Computed values

## a-Ge27As31Te42 (at.%)
r2SCAN+rVV10 results
remark: a learned potential made the glass
constant-volume specific heat (harmonic approximation, 500 K): 0.255 J/g·K
constant-volume specific heat (harmonic approximation, 600 K): 0.256 J/g·K

## MgGa2SiAs4 (I-42m)
DFT (r2SCAN) results
powder d_eff: 81.1 pm/V
largest nonlinear optical coefficient d with fundamental and second harmonic polarised in the same direction: 111 pm/V
nonlinear optical Miller delta δM: 0.100 pm/V